Simulation summary

rev-vdW-DF2 predicts that As4Se3 in R-3m has a cell volume (hexagonal axes) of 957.5 Å³ and a number of formula units Z of 6.
PET-OMAD-S (machine-learned potential) predicts that Pd4Te7Se in P3m1 has a unit cell volume of 278.4 Å³ and a number of atoms in the cell of 12.
r2SCAN predicts that B12P6As3BiSb2 in Pm has a cell volume (Z = 1) of 330.0 Å³ and a volume per atom of 13.75 Å³.
PBEsol predicts that AgSr2O2Br in R-3m has a volume of the unit cell (hexagonal axes, Z = 3) of 405.7 Å³.
rev-vdW-DF2 gives Nb3TeS5 in P31m a conventional cell volume (Z = 1) of 183.1 Å³.
PBEsol predicts that Mo2Ti in P6_3/mmc has a unit-cell volume (Z = 4) of 197.2 Å³ and a volume per atom of 16.44 Å³.
r²SCAN+U predicts that beta'-Mo9O26 has a volume of the unit cell (70 atoms) of 1002 Å³ and a volume per atom of 14.32 Å³.
r2SCAN predicts that HgPt2La2 in Immm (remark: doubtful: it relaxed to a cell whose proportions differ from the given one's by over 8%) has a conventional cell volume (10 atoms) of 245.3 Å³.
r²SCAN+U predicts that TcCrNaO4 in Cm has a volume of the unit cell of 340.2 Å³ and a number of formula units Z of 4.
r²SCAN+D3(BJ) predicts that ZrSn2Se4Te2 in P3m1 has a cell volume (Z = 1) of 251.4 Å³.
LDA predicts that AlGa2InP4 in P-42m has a cell volume V of 168.0 Å³, a number of atoms in the cell of 8 and a volume per atom of 21.00 Å³.
r2SCAN predicts that Ga2Ni4Pr3 in C2/m has a unit cell volume (18 atoms) of 344.9 Å³.
WC gives cubic CaTiO3 in Pm-3m a unit cell volume of 56.94 Å³, a number of formula units Z of 1 and a volume per atom of 11.39 Å³.
r²SCAN+U predicts that VMnF5 in Immm has a volume of the unit cell of 191.8 Å³, a number of atoms in the cell of 14 and a volume per atom of 13.70 Å³.
r²SCAN+U predicts that WVO4 in Cmmm has a unit cell volume of 131.0 Å³, a number of atoms in the cell of 12 and a volume per atom of 10.92 Å³.
r2SCAN gives Ti2BaSrO6 in Amm2 a volume of the unit cell (20 atoms) of 249.3 Å³ and a volume per atom of 12.46 Å³.
BEEF-vdW predicts that Be in P6_3/mmc has a unit cell volume of 15.78 Å³, a number of atoms in the cell of 2 and a volume per atom of 7.890 Å³.
GFN1-xTB (tight binding) predicts that SnGe7 in Pmm2 has a unit cell volume of 403.6 Å³, a number of formula units Z of 2 and a volume per atom of 25.23 Å³.
r²SCAN+U gives CrO2 in Pnma a cell volume of 124.9 Å³ and a number of formula units Z of 4.
r2SCAN gives Au2MoTa in Cmmm a cell volume V (Z = 2) of 133.7 Å³ and a volume per atom of 16.71 Å³.
HSE06 gives Cs2FCl in R-3m a unit cell volume (hexagonal axes, 12 atoms) of 418.2 Å³ and a volume per atom of 34.85 Å³.
r2SCAN gives PbAgBa in P-6m2 a cell volume of 292.6 Å³ and a number of formula units Z of 3.
r2SCAN predicts that Cu2Ba3H8 in R-3m has a volume of the conventional unit cell (hexagonal axes) of 564.7 Å³ and a number of formula units Z of 3.
r²SCAN+D3(BJ) gives 1T-PdSe2 a unit-cell volume (3 atoms) of 59.20 Å³.